Calculated properties

compound; space group; case; method; remark; result
Ba4Bi3InO12 (barium bismuth indium oxide); Im-3m, No. 229; -; r2SCAN; -; "reflectivity for light of wavelength 450 nm 15 %; reflectivity for light of wavelength 550 nm 12 %; reflectivity for light of wavelength 633 nm 6 %; reflectivity for light of wavelength 650 nm 5 %"
intermetallic In3AlSn4; Cmmm, No. 65; -; PBEsol; -; V/N 25 A^3/atom
Cd2 P1 Sb3 Sn2; C2, No. 5; 121Sb Mössbauer effect; r²SCAN+rVV10; -; average isomer shift relative to InSb -0.13 mm/s
intermetallic LiCa2Pd3; R-3m, No. 166; -; r2SCAN; -; "real permittivity ε′ at 633 nm -3.3; imaginary relative permittivity (2nk) at 633 nm 12"
Sr2ZnRuO6 (strontium zinc ruthenium oxide); I4/m, No. 87; -; r2SCAN; -; "shortest Ru–O distance 1.91 Å; shortest Zn–O distance 2.05 Å; shortest Sr–O distance 2.59 Å"
B6 Cl1 Co2 F2 N1 O12; R3, No. 146; -; r²SCAN+U+rVV10; -; "shear modulus G 34 GPa; Young's modulus 87 GPa"
C1 Si1 Sn2; P3m1, No. 156; +1% uniaxial strain parallel to [0001]; HSE06; without LO-TO splitting; highest Γ-point phonon frequency 549 cm^-1
intermetallic Ag3In; I4/mmm, No. 139; -; PBEsol; -; "ρab (phonon-limited, 300 K) 4.767 μΩ·cm; c-axis ρe-ph at 300 K 5.027 μΩ·cm; electron-phonon coupling parameter 0.297; electron mean free path λ (300 K) 19.25 nm"
B1 Fe1 H1 K1 O9 P2; P2_1/c, No. 14; -; r²SCAN+U; -; "maximum sphere-projected spin moment 4.05 μB; average spin splitting within 1 eV below the valence band maximum 0.013 eV; average spin splitting within 1 eV above the conduction band minimum 0.001 eV; energy of the most stable non-altermagnetic spin configuration with respect to the most stable altermagnetic one 0.3 meV per magnetic atom"
C4H6; C2/m; -2.25% biaxial strain in the (001) plane; HSE06+BSE; -; "binding energy of the first direct exciton 2.090 eV; first bright exciton energy EX 4.332 eV; BSE refractive index at 589 nm 1.756"
ZnBe2Te3; Cc; -; r2SCAN; -; "main Raman peak position 137 cm^-1; integrated intensity of the strongest Raman line as a percentage of the total 23; Raman efficiency of the strongest peak 320 ×10⁻⁹ per cm per sr; total Raman scattering efficiency S 1400 ×10⁻⁹ per cm per sr; average electronic contribution to the dielectric constant 7.22"
Eu1 O4 Sb1; P2_1/c, No. 14; temperature: 600 K; r2SCAN; -; "median phonon MFP for thermal transport 14 nm; v_median of heat-carrying phonons 2.9 km/s; median relaxation time of heat-carrying phonons 4.8 ps"